First-principles data

[r2SCAN+rVV10] tetragonal Au₂BaS₈O₂₈ [I422]: mean atomic volume = 15.7 Å³/atom